Crystal & Space group & System & Functional & Remark & Result \\
\hline
NiNb₂ & I4/mcm & (100) biaxial strain, ε = +0.8% & LAK & - & density of states within about 0.2 eV of the Fermi level 1.046 states/eV per atom \\
ordered Hf₀.₅Zr₀.₅B₂ & P6/mmm & (101̄0)-plane biaxial strain: -3%, cell clamped out of plane & r2SCAN+D3(BJ)-ATM & - & density of states within about 0.2 eV of the Fermi level 0.094 states/eV per atom; energy relative to the unstrained cell 40.03 meV/atom; mean in-plane stress, positive in tension -22.89 GPa \\
SnNi₃ & P6₃/mmc & under uniaxial strain of +1.2% in the [11̄00] direction & r2SCAN+SOC & - & density of states within about 0.2 eV of the Fermi level 0.575 states/eV per atom; energy relative to the unstrained cell 1.228 meV/atom; uniaxial stress, positive in tension 2.531 GPa \\
NiCoRu & P3m1 & - & DFT-LDA & - & density of states within about 0.2 eV of the Fermi level 1.244 states/eV per atom; spin polarisation near the Fermi level -30.61 %; largest spin moment on one atom 1.681 μB \\
InZrSe & P4/nmm & - & hybrid DFT (HSE06) & - & density of states within about 0.2 eV of the Fermi level 0.345 states/eV per atom \\
Ga₂Ru₃Mo₃ & R3m & - & r2SCAN+SOC & doubtful: the average over energy may be far from the value at the Fermi level itself, and can even change the other way & density of states within about 0.2 eV of the Fermi level 0.338 states/eV per atom \\
AgS₂ (0 0 1) & Pa3̄ & t_film = 12.2 Å & DFT (PBEsol) & - & density of states within about 0.2 eV of the Fermi level 0.492 states/eV per atom \\
Nb2CN & Cmc21 & - & hybrid DFT (HSE06) & - & density of states within about 0.2 eV of the Fermi level 0.408 states/eV per atom \\
rock-salt indium antimonide & - & - & DFT-LDA & - & density of states within about 0.2 eV of the Fermi level 0.601 states/eV per atom; mean Fermi velocity 10.44 10⁵ m/s \\
Al₃ZnLa₂ & R3̄m & - & HISS & - & density of states within about 0.2 eV of the Fermi level 0.477 states/eV per atom \\
MoCr2C & Cmcm & -1.5% uniaxial strain along [100] & TM & - & density of states within about 0.2 eV of the Fermi level 0.737 states/eV per atom \\
Sn₄CuAg₄Au & Pm & (100) biaxial strain, ε = +0.5% & DFT (PBEsol) & - & density of states within about 0.2 eV of the Fermi level 0.319 states/eV per atom; energy relative to the unstrained cell 0.185 meV/atom; mean in-plane stress, positive in tension 0.280 GPa \\
C₃GeSi₆ & R3m & - & DFT (r2SCAN) & - & density of states within about 0.2 eV of the Fermi level 0.144 states/eV per atom \\
famatinite Cu₃SbS₄ & - & (100) biaxial strain, ε = +2.4% & DFT (PBEsol) & - & density of states within about 0.2 eV of the Fermi level 0.290 states/eV per atom; energy relative to the unstrained cell 5.462 meV/atom; mean in-plane stress, positive in tension 1.891 GPa \\
CoRhP & P4/nmm & - & DFT (r2SCAN) & - & density of states within about 0.2 eV of the Fermi level 0.738 states/eV per atom \\
SnIrSc₂ & P4/mmm & - & optPBE-vdW & - & density of states within about 0.2 eV of the Fermi level 0.617 states/eV per atom \\
InFe₂Re & Fm3̄m & lattice fixed to that of MnFe₂In & PBEsol+SOC & - & density of states within about 0.2 eV of the Fermi level 1.062 states/eV per atom; largest spin moment on one atom 0.926 μB; largest orbital moment on one atom, in size 0.061 μB \\
In₄Pt₃IrSr₂ & P4̄m2 & at 6 GPa & DFT (r2SCAN) & doubtful & density of states within about 0.2 eV of the Fermi level 0.466 states/eV per atom \\
Sb₃Se₄ & R3̄m & under uniaxial strain of -2.4% in the [112̄0] direction & r2SCAN+D3(BJ) & - & density of states within about 0.2 eV of the Fermi level 0.301 states/eV per atom; energy relative to the unstrained cell -2.783 meV/atom; uniaxial stress, positive in tension 1.103 GPa \\
GaMg₂ & P6̄2m & - & DFT (PBEsol) & - & density of states within about 0.2 eV of the Fermi level 0.331 states/eV per atom \\
RhIrFeW & I4̄m2 & - & DFT (r2SCAN) & - & density of states within about 0.2 eV of the Fermi level 0.533 states/eV per atom; mean Fermi velocity 5.213 10⁵ m/s; spin polarisation near the Fermi level -23.09 %; largest spin moment on one atom 2.934 μB \\
Cr₂Sc₂CSi₂ & C2/m & - & mBEEF & - & density of states within about 0.2 eV of the Fermi level 0.336 states/eV per atom \\
Rh₃Y₂Si (101̄0) & P6₃/mmc & t_film = 14.2 Å & DFT (PBEsol) & - & density of states within about 0.2 eV of the Fermi level 0.598 states/eV per atom \\
ScAsTe & P4/nmm & - & HISS & - & density of states within about 0.2 eV of the Fermi level 0.299 states/eV per atom \\
MoTa₅Ti₂ & I4/mmm & - & TM & - & density of states within about 0.2 eV of the Fermi level 1.519 states/eV per atom \\
Hg₃Cd₂S₂Te₃ & Imm2 & at 6 GPa & hybrid DFT (HSE06) & - & density of states within about 0.2 eV of the Fermi level 0.229 states/eV per atom \\
CuCaO₂ & Cmmm & at 12 GPa & DFT (r2SCAN) & - & density of states within about 0.2 eV of the Fermi level 0.261 states/eV per atom \\
Ti₄C₃O & Cmmm & - & optPBE-vdW & - & density of states within about 0.2 eV of the Fermi level 0.343 states/eV per atom \\
Al₂Pd & Fm3̄m & - & MVS & - & density of states within about 0.2 eV of the Fermi level 0.366 states/eV per atom; mean Fermi velocity 11.14 10⁵ m/s \\
Al₂Cu₃CoHf₂ & P3m1 & under uniaxial strain of -0.8% in the [112̄0] direction & hybrid DFT (HSE06) & - & density of states within about 0.2 eV of the Fermi level 0.402 states/eV per atom; energy relative to the unstrained cell 0.499 meV/atom; uniaxial stress, positive in tension -1.478 GPa \\
Al₂In₆O & Fm3̄m & - & HSE03 & - & density of states within about 0.2 eV of the Fermi level 0.409 states/eV per atom \\
Si₇C & Pm & (100) biaxial strain, ε = +2% & DFT-LDA & - & density of states within about 0.2 eV of the Fermi level 0.077 states/eV per atom \\